formula; system; functional; remark; calculated smallest valence-to-conduction band gap at the same k-point [eV]
O1-NiO2; under uniaxial strain of -0.8% in the [1-100] direction; rVV10; doubtful: it relaxed to a cell whose proportions differ from the given one's by over 8%; 0.924